formula, functional, TD-DFT optical penetration depth δp at λ = 30.4 nm [nm], TD-DFT optical penetration depth δp at λ = 58.4 nm [nm], reflectance at a wavelength of 30.4 nm from time-dependent density functional theory [%], reflectance at a wavelength of 58.4 nm from time-dependent density functional theory [%]
Pt, DFT-r2SCAN, 8.6, 3.6, 3.83, 27.3